DFT results

| Compound | Space group | Method | Modulus of elasticity in shear [GPa] | Young's modulus E [GPa] | Lateral contraction ratio ν | Density [g/cm³] | Bulk modulus [GPa] | Universal anisotropy factor A$_U$ |
|---|---|---|---|---|---|---|---|---|
| Ni$_4$CuSn | No. 12 | r2SCAN | 63.2 | 170 | 0.35 | 9.59 | 186 | 1.2 |